crystal & space group & theory & cell volume [Å³] & number of atoms in the cell & volume per atom [Å³] \\
\hline
ZnGa$_{2}$PbO$_{6}$ & No. 187 & r2SCAN & 119.5 & 10 & 11.95 \\